Calculated properties

LiTaO3 (Pnma), (010) surface, ending in half a plane of Li over O, from the bulk band edges; r2SCAN; conduction band minimum below the vacuum level 2.37 eV
trigonal LiSe6Ti3 (P-3m1, trigonal); r2SCAN+rVV10; DOS at EF 0.44 per eV per atom
tetragonal Ba2Pd4PtSn3 (P-4m2, tetragonal); r2SCAN; R at λ = 450 nm 43 %; R at λ = 550 nm 54 %; R at λ = 633 nm 55 %; R at λ = 650 nm 56 %
Cs4P2S9 (C2/c); r2SCAN+rVV10; average volume per atom 30.6 A^3/atom
cubic RuTa2W (Fm-3m, cubic); PBEsol+DMFT; largest long-lived d-shell local moment in the paramagnetic state 0.066 μB; largest instantaneous d-electron local moment 1.505 μB; quasiparticle mass renormalization 1.035
orthorhombic GaLuPd (Pnma, orthorhombic); r2SCAN; E_f -0.92 eV per atom
orthorhombic N3TaZn2 (Cmc21, orthorhombic); r2SCAN; percent change in lattice parameter a per 1% change in volume 0.39; Δb/b (%) per 1% ΔV/V 0.32; percentage change in lattice constant c for a volume change of 1% 0.29
rhombohedral BiLi4Se8Y3 (R-3m, rhombohedral); r2SCAN; phonon contribution to the Helmholtz free energy (T = 50 K) 25 meV atom⁻¹; phonon contribution to the Helmholtz free energy (T = 100 K) 20 meV atom⁻¹; phonon contribution to the Helmholtz free energy (T = 200 K) -2 meV atom⁻¹; phonon contribution to the Helmholtz free energy (T = 298 K) -36 meV atom⁻¹; phonon contribution to the Helmholtz free energy (T = 600 K) -183 meV atom⁻¹; phonon contribution to the Helmholtz free energy (T = 1000 K) -438 meV atom⁻¹
ZrAu4Ga2 (R-3m); r2SCAN; DOS at EF 0.49 per eV per atom
rhombohedral Ga2MgS2Se2 (R-3m, rhombohedral), Se-on-S antisite (SeS), at the allowed chemical potentials that minimize its formation energy; r2SCAN+rVV10 with HSE06 band edges; formation energy for EF in the middle of the band gap 0.04 eV
Ga2LaPd2Sc, slab cut parallel to the (10-10) plane, thickness ≈ 12 Å, Zn substituted for the outermost Ga; HSE06; work function φ 4.11 eV
tetragonal Cu2Ru3Ti2W (P4mm, tetragonal); r2SCAN; E_f -0.11 eV per atom
GeIr2Se5 (P2/m); r2SCAN+rVV10; E_hull 0.0 meV atom⁻¹; cohesive energy 4.55 eV per atom; density ρ 8.29 g/cm³; formation energy E_f calculated with spin–orbit coupling (SOC) -0.445 eV per atom
orthorhombic CaCuO2 (Cmmm, orthorhombic), under uniaxial strain of +0.5% in the [001] direction; SevenNet-l3i5 (machine-learned potential); average volume per atom 12.1 A^3/atom
CePaN2 (R-3m); r2SCAN; 5d orbital population per Ce atom (occupied states) 1.8; DOS-weighted average of E − EF over occupied Ce 5d states -2.38 eV; 4f orbital population per Ce atom (occupied states) 1.0; DOS-weighted average of E − EF over occupied Ce 4f states -0.68 eV; 6d orbital population per Pa atom (occupied states) 2.0; DOS-weighted average of E − EF over occupied Pa 6d states -3.60 eV
monoclinic BLi2NaO3 (P21/c, monoclinic); HSE06; theoretical Eg 5.90 eV
tetragonal GeRhZn (P4/nmm, tetragonal); r2SCAN; absorptive part of the interband relative permittivity at 0.5 eV 42; absorptive part of the interband relative permittivity at 0.75 eV 22; absorptive part of the interband relative permittivity at 1 eV 30; absorptive part of the interband relative permittivity at 1.25 eV 24; absorptive part of the interband relative permittivity at 1.5 eV 14; absorptive part of the interband relative permittivity at 2 eV 8.3
amorphous Sn–In–O (20.1 at.% Sn, 15.8 at.% In and 64 at.% O); r2SCAN+rVV10 (remark: a learned potential made the glass; this method failed its lab check; its conductivities tend to be low); Allen–Feldman κ at 100 K 0.432 W/(m K); Allen–Feldman κ at 150 K 0.575 W/(m K); Allen–Feldman κ at 200 K 0.676 W/(m K); Allen–Feldman κ at 250 K 0.746 W/(m K); Allen–Feldman κ at 400 K 0.856 W/(m K); Allen–Feldman κ at 500 K 0.888 W/(m K)
orthorhombic Fe3Pt4Rh (Pmma, orthorhombic); r2SCAN; N(EF) including spin-orbit coupling 0.62 per eV per atom; cohesive energy per atom with spin-orbit coupling (SOC) 5.22 eV per atom
K2AlF5 (P4/mmm), (101) surface, ending in 2 F over KAl, from the bulk band edges; HSE06; conduction band minimum below the vacuum level 0.99 eV
hexagonal Bi2PtTi6 (P-62m, hexagonal); r2SCAN; DOS at EF 0.63 per eV per atom
monoclinic Ba4La2O12RuSb (C2/m, monoclinic), neutral O vacancy defect (VO), 4i, frac. coords. 0.09 0 0.87, μ_O at the O-rich limit; r2SCAN; E_f (unrelaxed) 4.84 eV
orthorhombic cesium tetrathiotungstate(100) slab (Pnma, orthorhombic), top layer CsS, then CsS2; r2SCAN+rVV10; theoretical band gap energy at the crystal face 2.29 eV
cubic CdSe(110) covered by orthorhombic SrZrO3(010); r2SCAN+rVV10 with HSE06 band edges; VBM of SrZrO3 relative to CdSe -1.89 eV; CBM of SrZrO3 relative to CdSe 2.03 eV